First-principles data

Sr2ZnO3 in Pnma, holes | r²SCAN + SOC | Seebeck coefficient at 300 K (doping 1e+18 per cm³): 679 μV/K | Seebeck coefficient at 300 K (doping 1e+19 per cm³): 481 μV/K | Seebeck coefficient at 300 K (doping 1e+20 per cm³): 286 μV/K | Seebeck coefficient at 300 K (doping 1e+21 per cm³): 110 μV/K
Mg2ZnO3 in P-3m1, holes | r²SCAN + SOC | Seebeck coefficient at 300 K (doping 1e+18 per cm³): 691 μV/K | Seebeck coefficient at 300 K (doping 1e+19 per cm³): 493 μV/K | Seebeck coefficient at 300 K (doping 1e+20 per cm³): 298 μV/K | Seebeck coefficient at 300 K (doping 1e+21 per cm³): 128 μV/K